First-principles data

[r²SCAN] Ba₅Gd₈Zn₄O₂₁ [I4/m]: mean force-constant self-term for Ba = 93 N/m, mean force-constant self-term for Gd = 238 N/m, mean force-constant self-term for Zn = 164 N/m, mean force-constant self-term for O = 133 N/m
[HSE06] CdTe₀.₆₂₅S₀.₃₇₅ [P6₃mc], disordered solid solution: calculated E_g^SOC = 1.30 eV, calculated E_g bowing factor = 1.44 eV, optical bowing coefficient including spin–orbit interaction = 1.61 eV
[HSE06] NaTl₃Cu₄Te₂O₁₂ [C2/m]: calculated lowest direct bandgap = 3.26 eV, calculated E_g^SOC = 3.07 eV
[PBEsol] NiAu₇ [Fm3̄m]: lowest q = 0 optical phonon frequency ν_opt (minus sign if imaginary) = 39.85 cm⁻¹, electron-phonon coupling parameter = 0.165, 300 K electron mean free path = 24.78 nm
[rVV10] C₅H₄P₂O₃Se₂ [P1̄], external pressure of 2 GPa: mean atomic volume = 13 Å³ per atom
[r²SCAN] Pd₁₄AgBi [P4/mmm]: calculated E_g^SOC = 0.00 eV
[PBEsol] RbNaMoF₆ [P312]: mass per unit volume = 3.148 g/cm³, average distance from each atom to its closest neighbor = 2.094 Å, lattice parameter a = 5.792 Å, mean bond length between the Mo site and its 6 nearest neighbours = 1.960 Å
[r²SCAN with HSE06 band edges] NaYRuH₆ [F4̄3m], magnesium substituting for sodium: transition level ε(0/+1) measured from the VBM = 3.88 eV, transition level ε(0/+1) measured down from the CBM = 0.06 eV
[SevenNet-0 (machine-learned potential)] Nb2VRh [Ama2]: lowest q = 0 optical phonon frequency ν_opt (minus sign if imaginary) = 88.75 cm⁻¹
[r²SCAN+rVV10] orthorhombic Cr₃C₂(100) on orthorhombic SrHfO₃(010): shortest nearest-neighbour distance across the interface = 1.93 Å, interface dipole barrier = 1.33 eV
[r²SCAN+rVV10] C₂₀H₂₈N₈Na₂NiO₆(101) surface [P1̄], top layer 2 H, then C₂NH₂ (out of C₄ONH₅), NH₂, C, H, C, NH₂, C₂OH₃ (out of C₄ONH₅), C₂N, C₂OH and O, from the bulk band edges: surface electron affinity = 1.7 eV
[r²SCAN+rVV10] C₆H₄F₂ [P2₁/c]: valence-band separation E_v1 − E_v2 = 0.29 eV
[MACE-MPA-0 (machine-learned potential)] Zn5S3SeTe [R3m]: bulk modulus B_0 = 57 GPa
[r²SCAN] GeO2 [C2] (remark: signs depend on the cell's orientation): second-harmonic generation coefficient d23 = 1.67 pm/V, second-harmonic generation coefficient d22 = -1.15 pm/V, second-harmonic generation coefficient d16 = -0.49 pm/V, second-harmonic generation coefficient d14 = -0.37 pm/V
[r²SCAN] scheelite-type ScVO4 [I41/a], at 300 K: lattice thermal conductivity κ_L in the a direction = 6.1 W m-1 K-1, κ_L along b = 6.1 W m-1 K-1, phonon thermal conductivity parallel to c = 4.2 W m-1 K-1
[r²SCAN] Mg₂Ru₂As [P4/mbm]: worst-axis resistivity scaling figure of merit ρ_0 × λ = 34.9 ×10⁻¹⁶ Ω m²
[MACE-MPA-0 (machine-learned potential)] Hf3Fe4Al [R-3m]: mean atomic volume = 14 Å³ per atom
[PET-OMAD-S (machine-learned potential)] Hf2ZrRh [P4/mmm]: mean atomic volume = 19 Å³ per atom
[phonons at Γ and the response to a field (r²SCAN+rVV10)] PoSe₂ [P3̄m1], temperature: 600, bands: hse06, carriers: holes, doping: 19: DC dielectric constant specified in the AMSET settings = 74.9, polar phonon effective energy ħω_eff = 21 meV
[r²SCAN] K₂Pb₂O₃ [I2₁3]: maximum thickness-shear electromechanical coupling coefficient k² = 0.0 %, maximum effective transverse piezoelectric coefficient e_31,f = 0.02 C/m2, maximum piezoelectric energy-harvesting figure of merit (FOM) = 0 GPa
[r²SCAN + SOC] AgCd₂GaSe₄ [Pm], p-type transport (remark: The undoped crystal's own electrons and holes change the coefficient by 10 μV/K or more up to 10²⁰ per cm³ at 300 K, up to 10²⁰ at 600 K and up to 10²⁰ at 900 K, and the second set's often at heavier doping and lower temperature too. Those values, of which some even have their sign reversed, hang on the gap, and on giving electrons and holes the same relaxation time. r2SCAN usually makes a gap too narrow. HSE06 gives these bands a gap of 0.02 eV): Seebeck coefficient (1e+18 cm⁻³ doping, 300 K) = 16 uV/K, Seebeck coefficient (1e+19 cm⁻³ doping, 300 K) = 37 uV/K, Seebeck coefficient (1e+20 cm⁻³ doping, 300 K) = 121 uV/K, Seebeck coefficient (1e+21 cm⁻³ doping, 300 K) = 28 uV/K
[HSE06] Ba₂CaF₆ [Immm], neodymium substituting for calcium (remark: 4f levels left out): transition level ε(0/+1) measured from the VBM = 7.85 eV, transition level ε(0/+1) measured down from the CBM = 0.81 eV
[r²SCAN] V₈Ga₄CN₃ [P3̄m1]: worst-axis resistivity scaling figure of merit ρ_0 × λ = 73.0 ×10⁻¹⁶ Ω m²
[r²SCAN] Ba₆PdAg₃ [P2₁/c]: μ_0M_s = 0.010 T, DOS spin polarization at E_F = -7 %